Computed values

Task: estimate the HSE06 hybrid DFT result for Mn₃Ge in Fm3̄m (remark: another spin order may be lower).
Answer: net magnetic moment 12.30 μB/formula unit

Task: estimate the r²SCAN+rVV10 result for SrSbS2I in P212121.
Answer: magnetic moment 0.00 μB/formula unit

Q: What does r²SCAN+rVV10 give for Al3RhO6 in P-1?
A: The magnetic moment per formula unit is 0.00 μB.

Task: estimate the r²SCAN+U result for TiW₂O₆ in Pmn2₁.
Answer: total magnetic moment 0.00 μB per formula unit

Task: estimate the r²SCAN+U result for Cu2O(SO4) in Pnnm.
Answer: magnetic moment 0.00 μB per formula unit

Q: What does r2SCAN meta-GGA give for Y₃Cu₂Ge₃ in Cmcm?
A: The magnetic moment is 1.06 μB per formula unit.

Task: estimate the r²SCAN+U result for SrLaVO₄ in I4mm.
Answer: total spin moment 0.00 μB per formula unit

Q: What does r2SCAN meta-GGA give for Co4Al in C2/m (remark: another spin order may be lower)?
A: The total magnetic moment is 6.96 μB per formula unit.

Task: estimate the DFT (PBEsol) result for FePd in Pm-3m (remark: not the ground state).
Answer: net magnetic moment 3.38 μB/formula unit

Task: estimate the r2SCAN meta-GGA result for VSO₄ in Cmcm.
Answer: net magnetisation per formula unit 0.00 Bohr magnetons

Task: estimate the r²SCANh result for Bi3FeMo2O12 in C2/c (remark: in its own antiferromagnetic order).
Answer: total spin moment 0.00 μB/formula unit

Q: What does r2SCAN meta-GGA give for Ba₅Si₄O₈Cl₁₀ in P3̄m1?
A: The total magnetic moment per formula unit is 0.00 μB.

Q: What does optB86b-vdW give for TiCoSn in F4̄3m?
A: The total spin moment is 0.00 μB/formula unit.

Q: What does r2SCAN meta-GGA give for ZnBe₂S₃ in Imm2?
A: The total spin moment is 0.00 μB per formula unit.

Q: What does DFT (PBE) give for MnPtF₆ in R3̄ (remark: not the ground state)?
A: The magnetic moment is 5.00 μB/formula unit.

Q: What does DFT (PBEsol) give for Ni2MnGa in Fm-3m?
A: The net magnetic moment is 3.96 μB/formula unit.